{"formula": "Ga4Bi", "sg": "Imma", "xc": "DFT-r2SCAN", "remark": "elastically unstable", "elastic constant (C44) [GPa]": 16.8, "elastic constant (C55) [GPa]": -2.0, "elastic constant (C66) [GPa]": 21.9}